First-principles data

Crystal; Space group; Case; Method; Remark; Grain-interior phonon thermal conductivity parallel to a at 100 nm grain size [W m-1 K-1]; Lattice contribution to the thermal conductivity along b within one grain of size 100 nm [W m-1 K-1]; Lattice thermal conductivity along the c axis within a single 100 nm grain [W m-1 K-1]
K6MgO4; No. 186; T = 300 K; DFT-r2SCAN; -; 1.4; 1.4; 1.6
NiAuF; No. 31; T = 300 K; DFT-r2SCAN; "metallic, and in good metals electrons carry most of the heat; the lattice part leaves out scattering by electrons, so may be too high"; 2.6; 1.2; 1.3
CuAuS4; No. 13; T = 600 K; DFT-r2SCAN; -; 2.4; 1.2; 2.5
La3CuSiSe7; P63; at 600 K; r2SCAN+rVV10; -; 0.79; 0.79; 0.96
SrCa5Te6; C2/m; at 600 K; r2SCAN+rVV10; -; 2.4; 2.2; 2.4
ZnMoN2; No. 186; T = 300 K; DFT-r2SCAN; -; 18; 18; 8.1
Mg5Te4S; No. 156; T = 300 K; r2SCAN+rVV10; -; 4.3; 4.3; 1.4
BiSbTe; No. 62; T = 300 K; r2SCAN+rVV10; -; 0.74; 1.7; 0.40
Y2TiVO6; No. 14; T = 600 K; r2SCAN+U; -; 2.4; 2.5; 2.2
stannic oxide; No. 60; T = 300 K; DFT-r2SCAN; -; 9.3; 12; 8.8
LaSnSbO6; No. 149; T = 600 K; DFT-r2SCAN; -; 3.7; 3.7; 2.6
Ba2BiFeS5; No. 62; T = 600 K; r2SCAN+rVV10; -; 0.63; 0.76; 0.58
Rb2In2As2O; No. 12; T = 300 K; r2SCAN+rVV10; -; 1.9; 1.9; 0.89
Y3GaS6; No. 36; T = 300 K; DFT-r2SCAN; -; 2.3; 1.8; 2.4
Sr2Hf3S8; No. 12; T = 300 K; r2SCAN+rVV10; -; 1.8; 2.0; 2.5
Mg14CoMnO16; No. 123; T = 600 K; r2SCAN+U; -; 7.5; 7.5; 8.2
Hg2Mn3O8; No. 12; T = 300 K; r2SCAN+U; -; 2.8; 3.8; 5.3
CaCuMg14O16; Pmmm; at 600 K; DFT-r2SCAN; -; 5.7; 5.9; 4.8
Ba2Ta6O15(SeO3)2; No. 12; T = 300 K; DFT-r2SCAN; -; 1.9; 2.3; 1.3
Ca2RhSbO6; No. 14; T = 300 K; DFT-r2SCAN; -; 4.8; 5.0; 4.5
La3YSc4O12; No. 6; T = 300 K; DFT-r2SCAN; -; 2.6; 2.5; 2.4
Na4BeAlSi4O12Cl; I-4; at 600 K; DFT-r2SCAN; -; 1.8; 1.8; 1.6
MgNi2IrO6; R3; at 600 K; r2SCAN+U; -; 3.6; 3.6; 3.5
Mg4TeSe2S; No. 115; T = 600 K; r2SCAN+rVV10; -; 3.6; 3.6; 1.6
RbFe(SO4)2; No. 147; T = 300 K; r2SCAN+U; -; 1.8; 1.8; 0.61
K2LiTiAs2; No. 72; T = 600 K; r2SCAN+rVV10; -; 1.4; 0.72; 2.0
Ca2(BO3)Cl; P21/c; at 300 K; DFT-r2SCAN; -; 3.2; 3.0; 2.4
Cs3Fe2S4; No. 62; T = 300 K; r2SCAN+rVV10; -; 0.44; 0.82; 0.32
indium orthoniobate; No. 12; T = 300 K; DFT-r2SCAN; -; 3.2; 6.8; 3.1
silver metaborate; No. 122; T = 300 K; DFT-r2SCAN; -; 6.2; 6.2; 5.8
Ba2AlGeP; No. 11; T = 300 K; r2SCAN+rVV10; -; 0.89; 2.8; 0.99
CsCrV2O7; P2/c; at 600 K; r2SCAN+U; -; 0.73; 2.0; 2.7